{"formula": "amorphous ZrO2", "case": "H on O's site", "xc": "HSE06", "remark": "this method missed its lab check; a learned potential made the glass; only 2 of 6 sites gave a value", "σ of the vertical level E − E_V over sites, q = -1 → 0 [eV]": 0.34}
{"formula": "amorphous Si2N2O", "case": "Pt replacing Si (Pt_Si)", "xc": "HSE06", "remark": "this method missed its lab check in oxides; a learned potential made the glass; only 3 of 6 sites gave a value; often inside a band", "σ of the vertical level E − E_V over sites, q = 0 → +1 [eV]": 0.17}
{"formula": "amorphous Al2O3", "case": "As replacing O (As_O)", "xc": "HSE06", "remark": "this method missed its lab check; a learned potential made the glass", "σ of the vertical level E − E_V over sites, q = 0 → +1 [eV]": 0.33, "σ of the vertical level E − E_V over sites, q = 0 → -1 [eV]": 0.30, "σ of the vertical level E − E_V over sites, q = -1 → 0 [eV]": 0.57}
{"formula": "amorphous SiN1.333", "case": "Ni interstitial defect (Ni_i)", "xc": "HSE06", "remark": "this method missed its lab check in oxides; a learned potential made the glass", "σ of the vertical level E − E_V over sites, q = +2 → +1 [eV]": 0.30, "σ of the vertical level E − E_V over sites, q = +1 → +2 [eV]": 0.29, "σ of the vertical level E − E_V over sites, q = 0 → +1 [eV]": 0.56}
{"formula": "amorphous Al3O3N", "case": "interstitial Cl", "xc": "HSE06", "remark": "this method missed its lab check in oxides; a learned potential made the glass", "σ of the vertical level E − E_V over sites, q = 0 → -1 [eV]": 0.44}
{"formula": "amorphous ZrSiO4", "case": "interstitial O", "xc": "HSE06", "remark": "this method missed its lab check; a learned potential made the glass; only 2 of 6 sites gave a value", "σ of the vertical level E − E_V over sites, q = -2 → -1 [eV]": 0.08}
{"formula": "amorphous HfO2", "case": "Cr replacing Hf (Cr_Hf)", "xc": "HSE06", "remark": "this method missed its lab check; a learned potential made the glass; often inside a band", "σ of the vertical level E − E_V over sites, q = 0 → +1 [eV]": 0.36}
{"formula": "amorphous HfSiO4", "case": "Ta replacing Hf (Ta_Hf)", "xc": "HSE06", "remark": "this method missed its lab check; a learned potential made the glass; only 3 of 6 sites gave a value; often inside a band", "σ of the vertical level E − E_V over sites, q = 0 → -1 [eV]": 0.08}
{"formula": "amorphous InGaZnO4", "case": "Sb replacing In (Sb_In)", "xc": "HSE06", "remark": "this method missed its lab check; a learned potential made the glass", "σ of the vertical level E − E_V over sites, q = +1 → +2 [eV]": 0.24, "σ of the vertical level E − E_V over sites, q = 0 → +1 [eV]": 0.34}
{"formula": "amorphous Nb2O5", "case": "Sc replacing Nb (Sc_Nb)", "xc": "HSE06", "remark": "this method missed its lab check; a learned potential made the glass", "σ of the vertical level E − E_V over sites, q = -1 → -2 [eV]": 0.42}
{"formula": "amorphous Al2HfO5", "case": "I replacing O (I_O)", "xc": "HSE06", "remark": "this method missed its lab check; a learned potential made the glass; only 2 of 6 sites gave a value", "σ of the vertical level E − E_V over sites, q = 0 → -1 [eV]": 0.47}
{"formula": "amorphous MgAl2O4", "case": "H on O's site", "xc": "HSE06", "remark": "this method missed its lab check; a learned potential made the glass; only 2 of 6 sites gave a value", "σ of the vertical level E − E_V over sites, q = 0 → -1 [eV]": 0.16}
{"formula": "amorphous Na2Si2O5", "case": "Ti on Si's site", "xc": "HSE06", "remark": "this method missed its lab check; a learned potential made the glass; HSE06 spreads holes too much in silica; often inside a band", "σ of the vertical level E − E_V over sites, q = 0 → -1 [eV]": 0.07}
{"formula": "amorphous Ta2O5", "case": "C interstitial defect (C_i)", "xc": "HSE06", "remark": "this method missed its lab check; a learned potential made the glass", "σ of the vertical level E − E_V over sites, q = -3 → -2 [eV]": 1.16, "σ of the vertical level E − E_V over sites, q = -3 → -4 [eV]": 0.32, "σ of the vertical level E − E_V over sites, q = -4 → -3 [eV]": 0.42}
{"formula": "amorphous Y2O3", "case": "C interstitial defect (C_i)", "xc": "HSE06", "remark": "this method missed its lab check; a learned potential made the glass; often inside a band", "σ of the vertical level E − E_V over sites, q = +2 → +3 [eV]": 0.16, "σ of the vertical level E − E_V over sites, q = +1 → 0 [eV]": 0.29}
{"formula": "amorphous TeO2", "case": "F replacing O (F_O)", "xc": "HSE06", "remark": "this method missed its lab check; a learned potential made the glass; only 2 of 6 sites gave a value", "σ of the vertical level E − E_V over sites, q = -1 → 0 [eV]": 0.25}
{"formula": "amorphous Hf2Si2N2O5", "case": "As replacing Si (As_Si)", "xc": "HSE06", "remark": "this method missed its lab check in oxides; a learned potential made the glass", "σ of the vertical level E − E_V over sites, q = 0 → +1 [eV]": 0.61, "σ of the vertical level E − E_V over sites, q = 0 → -1 [eV]": 0.56}
{"formula": "amorphous In2O3", "case": "S replacing O (S_O)", "xc": "HSE06", "remark": "this method missed its lab check; a learned potential made the glass; often inside a band", "σ of the vertical level E − E_V over sites, q = +1 → +2 [eV]": 0.34, "σ of the vertical level E − E_V over sites, q = +1 → 0 [eV]": 0.18}